When RbSm3F10 (Fm-3m) is calculated with r2SCAN meta-GGA, the average Bader volume per Rb atom is 24.5 Å^3, the average Bader volume per Sm atom is 14.4 Å^3 and the average Bader volume per F atom is 14.0 Å^3.
We ran r2SCAN meta-GGA on Pt6CuSb (P4/mmm) and found that its free-carrier plasma energy without interband screening is 4.01 eV, its minimum unscreened plasma energy over polarizations is 3.86 eV, its ħω of the lowest plasmon is 20.38 eV, its Q_LSP (−ε′/ε″) at 633 nm is 0.22, its solar absorptivity of the opaque material is 35 % and its visible light transmittance of a 10 nm film is 14 %.
When Rb2MgIn7 (P-4m2) is calculated with r2SCAN+rVV10, the magnetization M is 0.0 μB per atom.
We ran HSE06 hybrid DFT on MgGa2SnN4 (P-42_1c) and found that its calculated band-gap energy is 2.2 eV.